{"formula": "Y3Ni2Pd", "sg": "P4/mmm, no. 123", "xc": "DFT-r2SCAN", "Re(ε) at 633 nm": -3.2, "imaginary relative permittivity (2nk) at 633 nm": 10}
{"formula": "Sc4CSe", "sg": "C2/c, no. 15", "xc": "DFT-r2SCAN", "D(EF) [per eV per atom]": 0.75}
{"formula": "a-Si33.33O66.67", "case": "Sr dopant on a Si site (Sr_Si), site-averaged", "xc": "DFT-r2SCAN", "remark": "the same calculation in HSE06 failed its lab check; a learned potential made the glass", "(0/−1) thermodynamic transition level above the valence band edge [eV]": 2.67, "(−1/−2) thermodynamic transition level above the valence band edge [eV]": 3.14, "(0/−2) thermodynamic transition level above the valence band edge [eV]": 2.90}
{"formula": "YRhPt4", "sg": "Cmmm, no. 65", "xc": "DFT-r2SCAN", "unscreened Drude plasma energy [eV]": 4.99, "lowest unscreened intraband plasma energy over electric-field directions [eV]": 4.34, "lowest plasmon energy [eV]": 21.55, "plasmonic figure of merit −ε′/ε″ at 633 nm": 0.53, "solar absorptance αs (opaque) [%]": 31, "light transmittance τv of a 10 nm layer [%]": 21}
{"formula": "BaCa2SbP", "sg": "P4mm, no. 99", "xc": "r2SCAN+rVV10", "electron effective mass mn* (density of states) [m₀]": 0.60, "effective density of states in the conduction band at 300 K [cm⁻³]": 1.2e+19, "E_CB2 − E_CB1 [eV]": 0.16, "effective hole mass [m₀]": 1.8, "valence band DOS mass [m₀]": 3.1, "300 K effective density of valence-band states NV [cm⁻³]": 1.4e+20}
{"formula": "Sr3Ge5", "sg": "Fdd2", "xc": "DFT-r2SCAN", "occupation n_4s per Ge atom": 1.5, "EF-referenced center of mass of the occupied Ge 4s partial DOS [eV]": -8.35, "occupation n_4p per Ge atom": 3.2, "EF-referenced center of mass of the occupied Ge 4p partial DOS [eV]": -2.43}
{"formula": "BaSe2S", "sg": "P-421m", "case": "electrons", "xc": "HSE06 + spin-orbit coupling", "largest ratio of power factor to scattering time at 600 K with a thermopower of at least 100 μV/K in magnitude [×10¹⁰ W/(m K² s)]": 15}
{"formula": "InMo4O6", "sg": "P4/mbm, no. 127", "xc": "r2SCAN+U", "5s-projected local density of states at the Fermi level per eV per indium atom": 0.067, "5p-projected local density of states at the Fermi level per eV per indium atom": 0.35, "4d-projected local density of states at the Fermi level per eV per molybdenum atom": 0.20, "2p-projected local density of states at the Fermi level per eV per oxygen atom": 0.035}
{"formula": "AgSbTeO6", "sg": "P-31c, no. 163", "case": "conduction electrons", "xc": "HSE06 + spin-orbit coupling", "Seebeck coefficient at 300 K and a carrier concentration of 1e+18 cm⁻³ [μV/K]": -360, "Seebeck coefficient at 300 K and a carrier concentration of 1e+19 cm⁻³ [μV/K]": -175, "Seebeck coefficient at 300 K and a carrier concentration of 1e+20 cm⁻³ [μV/K]": -50}
{"formula": "CoGeTe3", "sg": "R-3", "xc": "r2SCAN+rVV10", "electron effective mass mn* (density of states) [m₀]": 1.5, "effective density of states in the conduction band at 300 K [cm⁻³]": 4.8e+19, "E_CB2 − E_CB1 [eV]": 0.66, "effective hole mass [m₀]": 0.68, "valence band DOS mass [m₀]": 2.1, "300 K effective density of valence-band states NV [cm⁻³]": 7.6e+19}
{"formula": "ScNi3", "sg": "P6_3/mmc, no. 194", "xc": "DFT-r2SCAN", "occupation n_3d per Sc atom": 2.0, "EF-referenced center of mass of the occupied Sc 3d partial DOS [eV]": -2.38, "occupation n_3d per Ni atom": 8.9, "EF-referenced center of mass of the occupied Ni 3d partial DOS [eV]": -1.86}
{"formula": "KNbMoO6", "sg": "P3, no. 143", "xc": "DFT-HSE06", "calculated direct gap Eg^dir [eV]": 4.75, "calculated band gap in the presence of spin-orbit coupling [eV]": 4.70}
{"formula": "InGaBP3", "sg": "P6_3mc, no. 186", "case": "under biaxial strain of -2% in the (0001) plane", "xc": "r2SCAN+rVV10", "mean atomic volume [A^3/atom]": 18.2}
{"formula": "RuAl(100) [Pm-3m] on top of LaOS(110) [Cmce], fit 2", "xc": "r2SCAN+rVV10", "shortest interatomic distance across the interface [Å]": 2.25, "interface dipole potential step ΔV [eV]": 1.97}
{"formula": "ZrRuPtZn", "sg": "F-43m", "xc": "DFT-r2SCAN", "⟨V_Bader⟩(Zr) [Å³]": 11.9, "⟨V_Bader⟩(Ru) [Å³]": 18.2, "⟨V_Bader⟩(Pt) [Å³]": 21.1, "⟨V_Bader⟩(Zn) [Å³]": 11.7}
{"formula": "Al3BN2P2(11-20) slab", "sg": "P3m1, no. 156", "case": "4.9 Å thick", "xc": "DFT-HSE06", "surface electron affinity χ [eV]": 3.58}
{"formula": "Na3Sn2Cl7", "sg": "Cmc2_1, no. 36", "xc": "r2SCAN+rVV10", "formation energy from the elements [eV/atom]": -1.64}
{"formula": "HfOsGe", "sg": "P-62m", "xc": "DFT-r2SCAN", "average QTAIM charge of Hf [e]": 1.72, "average QTAIM charge of Os [e]": -1.09, "average QTAIM charge of Ge [e]": -0.64}
{"formula": "IrNiGe", "sg": "P4/nmm, no. 129", "xc": "DFT-PBEsol", "C33 [GPa]": 371.0, "C44 [GPa]": 10.34, "intraband plasma frequency ωp (isotropic average) [eV]": 3.562, "in-plane Drude plasma frequency [eV]": 3.430, "ωp ∥ c [eV]": 3.812, "(ρλ)_avg over directions [10⁻¹⁶ Ω m²]": 10.67}
{"formula": "NaAlSnTeSe3", "sg": "P1, no. 1", "case": "pressurized to 2 GPa", "xc": "DFT-HSE06", "calculated bandgap [eV]": 2.66}
{"formula": "BaHoFe2O5", "sg": "Pmma, no. 51", "xc": "r2SCAN+U", "stiffness matrix element C11 [GPa]": 247, "stiffness matrix element C12 [GPa]": 164, "stiffness matrix element C13 [GPa]": 70.3, "stiffness matrix element C22 [GPa]": 269, "stiffness matrix element C23 [GPa]": 72.8, "stiffness matrix element C33 [GPa]": 201}
{"formula": "ZrTe5", "sg": "Cm, no. 8", "xc": "r2SCAN+rVV10 and r2SCAN", "remark": "signs depend on the cell's orientation", "piezoelectric charge coefficient d31 [pC/N]": 8.6, "piezoelectric charge coefficient d32 [pC/N]": -1.4, "piezoelectric charge coefficient d33 [pC/N]": 5.7, "piezoelectric charge coefficient d35 [pC/N]": -13.8}
{"formula": "Al5C3N(0001) [P6_3/mmc] on top of ZnO(11-20) [P6_3mc], fit 3", "xc": "r2SCAN+rVV10", "work of separation [J/m^2]": 1.55, "shortest interatomic distance across the interface [Å]": 1.83, "interface dipole potential step ΔV [eV]": -0.634}
{"formula": "crystalline W3HfN4/a-Al2O3, with 4.5 interfacial O atoms per nm²", "xc": "r2SCAN with HSE06 band edges", "remark": "a learned potential made the glass; doubtful", "p-type Schottky barrier [eV]": 3.415}